Formula	Space group	System	Method	Remark	Formation energy [eV per atom]	experiment
InZr3N5	Cm	-	r2SCAN	-	-1.32	-
Ru2ZnSi	Cmcm	-	r2SCAN	-	-0.37	-
Ti3Rh12Sn	#123	-	r2SCAN	-	-0.58	-
BaSn2Ge2	I4/mmm	-	LDA	-	-0.33	-
NbW4S5Se5	Cm	sheet, 1 layer	r2SCAN+D3(BJ)	-	-0.78	-
LaCu3Al2	#191	-	PBEsol	-	-0.31	-
CaScSe2	R-3m	-	rVV10	-	-1.78	-
aluminum trifluoride	#214	-	r2SCAN	-	-3.73	AlF3 (trigonal, R-3c): formation enthalpy -1510 kJ/mol, or -3.913 eV/atom (298.15 K)
platinic oxide	#166	-	r2SCAN+rVV10	-	-0.56	PtO2 (phase not stated): formation enthalpy -134 kJ/mol (298 K)
Y3PTe2	#164	-	PET-OMat-S (machine-learned potential)	-	-1.50	-
CrMn2Si	#225	-	r2SCAN	doubtful: it includes the strain energy of another functional's geometry	-0.10	-
Sc2ZrAg	#123	-	r2SCAN	-	-0.12	-
Zn	I4/mmm	-	r2SCAN+rVV10	-	0.03	-
InAlTe2	#160	-	r2SCAN+rVV10	-	-0.43	-
La4O4S3	#38	-	HSE06	-	-3.03	-
Ag5HCl4	I4/mmm	-	PBEsol	-	-0.25	-